- Pnma PtSi(101) deposited on Cmcm FeAl$_6$(001): r2SCAN+rVV10 work of separation 2.75 J/m², shortest distance across 2.40 Å, contact potential 0.43 eV
- Fm$\bar{3}$m SrCl$_2$(110) deposited on R$\bar{3}$m KDyS$_2$(10$\bar{1}$4): r2SCAN+rVV10 work of separation 0.491 J/m², shortest distance across 2.75 Å, interface dipole -0.389 eV
- Pm$\bar{3}$m TmIn$_3$(100) deposited on Fm$\bar{3}$m CsF(100): r2SCAN+rVV10 (remark: this method failed a lab check: work of separation) work of separation 0.727 J/m²
- P63/mmc MgMoN2(10-12) on P-4m2 Ga2AsP(100) [zincblende (110)]: r2SCAN+rVV10 work of separation 1.42 J/m², shortest distance across 1.64 Å, interface dipole 0.44 eV
- R3m InGaZnO4(11-20) on P42/ncm AuI(001): r2SCAN+rVV10 work of separation 0.31 J/m², shortest distance across 3.00 Å, interface dipole 0.28 eV
- Ibam Ba$_2$ZnSb$_2$(010) deposited on Pnna GeAsSe(001): r2SCAN+rVV10 work of separation 0.51 J/m², shortest distance across 3.38 Å, interface dipole -1.18 eV
- interface between Al(001) and YF$_3$(010): r2SCAN+rVV10 (remark: this method failed a lab check: a work of adhesion's change between two substrates) work of separation 0.24 J/m², work of adhesion (at most twice the metal's surface energy) 0.24 J/m², contact angle 143 degrees
- P6/mmm YSi2(10-10) on P63/mmc Zr(0001): r2SCAN+rVV10 work of separation 3.47 J/m², shortest distance across 2.62 Å, contact potential 0.21 eV
- Ru(0001) on HfO2(100) (polar orthorhombic hafnia structure): r2SCAN+rVV10 (remark: this method failed a lab check: a work of adhesion's change between two substrates) work of separation 1.76 J/m², work of adhesion (at most twice the metal's surface energy) 1.76 J/m², contact angle 117 degrees
- Pnma Ba3GeO(010) on I4/mmm Sr4As2O(001): r2SCAN+rVV10 work of separation 0.731 J/m², shortest distance across 2.32 Å, interface dipole -0.461 eV
- Fd$\bar{3}$m PrPt$_2$(111) deposited on P6$_3$/mmc Nd(0001): r2SCAN+rVV10 work of separation 2.71 J/m², shortest distance across 2.74 Å, contact potential 0.383 eV
- Fm$\bar{3}$m Al(100) deposited on P2$_1$3 CoSi(100): r2SCAN+rVV10 work of separation 2.73 J/m², shortest distance across 2.28 Å, contact potential -0.35 eV
- P4/nmm BaHBr(001) deposited on I4/mmm Sr$_2$TiO$_4$(001): r2SCAN+rVV10 work of separation 0.27 J/m², shortest distance across 3.37 Å, interface dipole 0.30 eV
- interface between Ru(0001) and Y$_2$SiO$_5$(001): r2SCAN+rVV10 (remark: this method failed a lab check: a work of adhesion's change between two substrates) work of separation 1.21 J/m², work of adhesion (at most twice the metal's surface energy) 1.21 J/m², contact angle 129 degrees
- interface between Rh(111) and ZnO(11$\bar{2}$0): r2SCAN+rVV10 (remark: this method failed a lab check: a work of adhesion's change between two substrates) work of separation 1.73 J/m², work of adhesion (at most twice the metal's surface energy) 1.73 J/m², contact angle 111 degrees
- P$\bar{4}$m2 Ga$_2$AsP(100) [zincblende (110)] deposited on I$\bar{4}$2m Cu$_2$CdGeSe$_4$(001): r2SCAN+rVV10 work of separation 0.52 J/m², shortest distance across 2.22 Å, interface dipole -0.33 eV
- P63/mmc K3Bi(10-10) on P3121 Te(10-10): r2SCAN+rVV10 work of separation 0.68 J/m², shortest distance across 2.86 Å, interface dipole -2.10 eV
- Fm-3m Ag(110) on P-4m2 Ga2AsP(100) [zincblende (110)]: r2SCAN+rVV10 (remark: this method failed a lab check: work of separation) work of separation 1.31 J/m²
- Pm$\bar{3}$m PrCd(100) deposited on P$\bar{3}$m1 CaZn$_2$P$_2$(10$\bar{1}$1): r2SCAN+rVV10 (remark: this method failed a lab check: work of separation) work of separation 1.68 J/m²
- F$\bar{4}$3m InAs(110) deposited on F$\bar{4}$3m InP(110): r2SCAN+rVV10 work of separation 1.54 J/m², shortest distance across 2.54 Å, interface dipole -0.119 eV
- Fd-3m LuRh2(110) on P-3m1 Ba3MgNb2O9(11-20): r2SCAN+rVV10 (remark: this method failed a lab check: work of separation) work of separation 1.68 J/m²
- Amm2 KNbO$_3$(100) deposited on Fm$\bar{3}$m MgSe(100), coincidence cell 2: r2SCAN+rVV10 work of separation 0.457 J/m², shortest distance across 2.14 Å
- Pnma PtSi(100) deposited on I4/mmm Hf$_3$Te$_2$(001): r2SCAN+rVV10 work of separation 0.54 J/m², shortest distance across 2.99 Å, contact potential 0.97 eV
- P63/mmc RhTe(10-10) on Fm-3m CoSi2(111): r2SCAN+rVV10 work of separation 1.82 J/m², shortest distance across 2.29 Å, contact potential -0.42 eV
- I4/mcm Ni$_2$B(110) deposited on Cmcm TlI(010): r2SCAN+rVV10 (remark: this method failed a lab check: work of separation) work of separation 1.20 J/m²
- P$\bar{3}$m1 MgCl$_2$(0001) deposited on C222$_1$ Y$_3$TaO$_7$(110): r2SCAN+rVV10 work of separation 0.536 J/m², shortest distance across 1.93 Å, interface dipole 0.531 eV
- I41/amd In2S3(001) on P63mc GaN(11-20): r2SCAN+rVV10 work of separation 1.45 J/m², shortest distance across 2.18 Å, interface dipole -0.56 eV
- Pb(111) on MgTiO3(0001) (ilmenite structure): r2SCAN+rVV10 (remark: this method failed a lab check: a work of adhesion's change between two substrates) work of separation 0.59 J/m², work of adhesion (at most twice the metal's surface energy) 0.59 J/m², contact angle 75 degrees
- P$\bar{3}$m1 La$_2$O$_2$Se(0001) deposited on Fm$\bar{3}$m GeTe(111): r2SCAN+rVV10 work of separation 0.75 J/m², shortest distance across 1.93 Å, interface dipole -1.69 eV
- P6$_3$/mmc Ti$_2$AlN(10$\bar{1}$0) deposited on Fm$\bar{3}$m KCl(100): r2SCAN+rVV10 (remark: this method failed a lab check: work of separation) work of separation 0.106 J/m²
- Ccce AuSn4(001) on P42/m La2Pd2O5(100): r2SCAN+rVV10 (remark: this method failed a lab check: work of separation) work of separation 0.89 J/m²
- Fm-3m SnF3(100) on I4/mcm SrS2(001): r2SCAN+rVV10 work of separation 1.37 J/m², shortest distance across 2.39 Å